DFT results

formula	space group	system	functional	remark	result
BAl2As2Sb	Pm	-	r²SCAN	without LO-TO splitting	top optical phonon 583 cm⁻¹
Sr3Ge2B6O16	P-1	-	r²SCAN	-	bulk modulus 92 GPa
Ca2HfSnN4	P2/m	(10-1) surface plane, outermost layer N, subsurface CaSn, from the bulk band edges	r²SCAN	-	surface ionization energy 3.88 eV
C6H15NO8	P21	-	r²SCAN+rVV10	-	bulk modulus 24 GPa
C7H6N4NiS2	P21/c	-	HSE	-	calculated layer band gap 3.08 eV
ThSnI6	P-31c	at 300 K	r²SCAN+rVV10	-	frequency below which heat is carried (50%) 21 cm-1; frequency below which heat is carried (90%) 106 cm-1
LiVMoO4Cl	P21/m	-	r²SCAN+U	-	electrons per atom (filled shells, Cl 3p) 5.6; band centre from the valence band top (filled shells, Cl 3p) -4.36 eV
LiSr3NbO6	R-3c	mobile electrons	r²SCAN + spin-orbit coupling	-	Seebeck coefficient at 900 K (doping 1e+18 per cm³) -777 μV/K; Seebeck coefficient at 900 K (doping 1e+19 per cm³) -578 μV/K; Seebeck coefficient at 900 K (doping 1e+20 per cm³) -380 μV/K; Seebeck coefficient at 900 K (doping 1e+21 per cm³) -181 μV/K
ordered ZnSe0.2S0.8	I-4m2	p-type conduction	r²SCAN + spin-orbit coupling	-	highest power factor over relaxation time (300 K) 8.6 ×10¹⁰ W/(m K² s); highest power factor over relaxation time (600 K) 28 ×10¹⁰ W/(m K² s); highest power factor over relaxation time (900 K) 51 ×10¹⁰ W/(m K² s)
ordered Ga0.875Al0.125	Fm-3m	-	LDA	-	energy of formation 0.04 eV per atom
CaMg3Si4O12	C2	at 600 K	r²SCAN	-	cubic forces at classical thermal displacements percent of harmonic 19; four phonon percent of heat carrying phonons scattering 12; tunnelling percent of conductivity 29
Sr2MgAg4Al3	P-4m2	-	r²SCAN	-	resistivity times mean free path along worst axis 17.9 ×10⁻¹⁶ Ω m²